DFT results

According to DFT-r2SCAN, a dilute fluorine substitutional on sulfur (FS) in niobium monosulfide (NbS) (P-6m2, No. 187) has a heat of solution at saturation of 2.11 eV and a change of volume of -1.2 Å³ per solute atom.
At the DFT-r2SCAN level, dilute-limit In incorporation in Sc4SeS2 (R-3m, No. 166) (remark: it replaces Se) shows a heat of solution at saturation of 1.44 eV and a change of volume of 7.8 Å³ per solute atom.
At the r2SCAN+rVV10 level, dilute-limit Ru incorporation in molybdenum ditelluride (MoTe2) (P2_1/m, No. 11) (remark: it replaces Mo) shows a heat of solution at saturation of 0.60 eV and a change of volume of 0.0 Å³ per solute atom.
According to DFT-r2SCAN, dilute-limit Ag incorporation in cubic titanium trialuminide (remark: it replaces Al) has a heat of solution at saturation of -0.29 eV and a change of volume of 1.3 Å³ per solute atom.